Computed values

r²SCAN run on Bi2 Eu1 I1 O4 in P4/mmm, No. 123, 300 K finished: frequency below which phonons contribute 50% of κL = 65 cm⁻¹, frequency below which phonons contribute 90% of κL = 280 cm⁻¹
r2SCAN with HSE06 band edges run on bridgmanite (magnesium metasilicate), manganese atom occupying a magnesium lattice site finished: number of unpaired spins in charge state +3 = 2, number of unpaired spins in charge state +2 = 3, number of unpaired spins in charge state +1 = 4, number of unpaired spins in charge state 0 = 5
DFT-LDA run on Cu2 Ti3 in I4/mmm, No. 139, (110) slab, 4.3 Å slab (remark: doubtful: it includes the strain energy of another functional's geometry) finished: specific surface energy = 1.9 J m⁻²
r²SCAN run on MgMn4GaC2 in P-6m2 finished: imaginary part of the interband dielectric function at 0.5 eV = 34, imaginary part of the interband dielectric function at 0.75 eV = 77, imaginary part of the interband dielectric function at 1 eV = 36, imaginary part of the interband dielectric function at 1.25 eV = 27, imaginary part of the interband dielectric function at 1.5 eV = 25, imaginary part of the interband dielectric function at 2 eV = 19
r2SCAN+rVV10 run on GdCl3 in Cmcm finished: theoretical VBM–CBM gap = 3.4 eV
r2SCAN+U run on LiVMoF6 in P-31c finished: dNN(Li–F) = 2.01 Å, dNN(V–F) = 2.07 Å, dNN(Mo–F) = 2.08 Å
r2SCAN with spin–orbit coupling run on B3 Cs3 Se10 in P-1, No. 2 finished: electronic band gap at the r2SCAN+SOC level = 2.06 eV
HSE run on C, Mn migration by the interstitial mechanism, diamond-cubic, charge +1 finished: three-dimensional diffusion barrier = 1.98 eV
r2SCAN with HSE06 band edges run on Mg2Te2O7 in Cm, F on O's site, site 4b at 0.39 0.19 0.68 finished: (+1/−1) charge transition level above the VBM = 2.34 eV, (+1/−1) charge transition level below the CBM = 2.15 eV
r²SCAN run on Ag1 Ga4 Ge3 Sr2 in P-4m2, No. 115 finished: DOS at EF = 0.30 per eV per atom
r2SCAN+rVV10 run on GeSi2C3 in Cmc21 finished: crystallographic density Dx = 4.22 g/cm³, E_compound − E_competing phases = 116 meV per atom, atomisation energy per atom = 6.24 eV per atom
SevenNet-0 (machine-learned potential) run on Ba2 N1 O3 Ta1 in Cmcm, No. 63 finished: compression modulus = 88 GPa
r²SCAN run on KPF6 in R-3 finished: K c-axis RMS displacement at 298 K = 0.145 Å, K RMS displacement ⊥ c at 298 K = 0.164 Å, P c-axis RMS displacement at 298 K = 0.133 Å, P RMS displacement ⊥ c at 298 K = 0.122 Å, F c-axis RMS displacement at 298 K = 0.177 Å, F RMS displacement ⊥ c at 298 K = 0.161 Å
WC run on BaTi4S8 in R-3m, Se substituting for S (site 1 of 2), 12.5% Se finished: N(E) within ~0.4 eV of EF = 0.545 states/eV per atom
r²SCAN run on Au4 Mg1 Sr1 Zn2 in R-3m, No. 166 finished: principal EFG component Vzz at the Sr site = -2.03 ×10²¹ V/m², EFG asymmetry parameter η at the Sr site = 0.00, absolute value of eQV_zz/h at the strontium nucleus = 15.0 MHz, highest Sr NQR frequency = 2.50 MHz, principal EFG component Vzz at the Mg site = 0.23 ×10²¹ V/m², EFG asymmetry parameter η at the Mg site = 0.00
r²SCAN run on Rh1 Si1 Y1 in Pnma, No. 62 finished: dν/dP of the highest-wavenumber mode = 3.4 cm-1/GPa, Grüneisen parameter γi of the highest-wavenumber mode = 1.32, lowest Grüneisen parameter among modes from 50 cm-1 upward = 1.0, volumetric elastic modulus = 130 GPa
r²SCAN run on Ag2 Ca1 Sn1 in Fm-3m, No. 225 finished: imaginary part of the interband dielectric function at 3 eV = 7.8, imaginary part of the interband dielectric function at 5 eV = 6.3
r²SCAN run on Ag1 Ba1 Pd1 Sn2 in I-4m2, No. 119 finished: wavelength of the reflectance dip = 390 nm, reflectance at the dip minimum = 37 %
r²SCAN run on Al7 Au1 Ba2 in P4mm, No. 99 finished: 5d-projected local density of states at the Fermi level per eV per barium atom = 0.40, 5d-projected local density of states at the Fermi level per eV per gold atom = 0.072, 3p-projected local density of states at the Fermi level per eV per aluminum atom = 0.27
r²SCAN run on Ag2 Au1 Pt3 in P-3m1, No. 164 finished: R(450 nm) = 55 %, R(550 nm) = 60 %, R(633 nm) = 64 %, R(650 nm) = 65 %
r²SCAN run on In2 Mg3 Sn1 in P4/mmm, No. 123 finished: lightness (L*) = 93, color coordinate a* = -3, b* (CIELAB color) = 0.00, C*ab = 3
r²SCAN run on ditantalum boride in I4/mcm, No. 140, B 1s XPS peak, reference: ZrB2, in space group 191 finished: XPS binding energy referenced to EF = 187.29 eV, shift in binding energy = -0.61 eV, initial-state shift = -0.30 eV, final-state screening contribution to the chemical shift = -0.31 eV
r²SCAN run on ScTiSnN in P-3m1 finished: heat of formation = -1.3 eV per atom
r²SCAN run on Y2Ni3 in Cmce finished: average Bader charge of Y = 1.50 e, average Bader charge of Ni = -1.00 e